DFT results

Q: What does HSE06 give for MgCdHgZnS4 in Pm?
A: The ΔHf is -0.88 eV atom⁻¹.